First-principles data

[r²SCAN] gamma′-Fe3PtN: strongest Raman line efficiency = 0 ×10⁻⁹ per cm per sr, total Raman efficiency = 0 ×10⁻⁹ per cm per sr
[r²SCAN] rock-salt titanium mononitride: strongest Raman line efficiency = 0 ×10⁻⁹ per cm per sr, total Raman efficiency = 0 ×10⁻⁹ per cm per sr
[r²SCAN] perovskite-type HoRh3B: strongest Raman line efficiency = 0 ×10⁻⁹ per cm per sr, total Raman efficiency = 0 ×10⁻⁹ per cm per sr
[r²SCAN] rock-salt holmium monoselenide: strongest Raman line efficiency = 0 ×10⁻⁹ per cm per sr, total Raman efficiency = 0 ×10⁻⁹ per cm per sr